Calculated properties

formula	symmetry	functional	remark	result
Sr2CrSbO6	R-3	r²SCAN	-	mass per unit volume 6.04 g/cc; cohesive energy 5.23 eV atom⁻¹
BeHg$_3$S$_4$	P-43m, No. 215	PBEsol	doubtful	direction-averaged optical dielectric constant 10.31; n$_∞$ (orientational average) 3.211